formula, space group, case, method, remark, surface DD-RSH-CAM ionization potential [eV], surface EA (DD-RSH-CAM) [eV]
InGa2AlO6, C2/c, (110) surface, "DD-RSH-CAM, as a correction to r²SCAN+rVV10", about 0.6 eV more on a face of like energy, 8.96, 3.53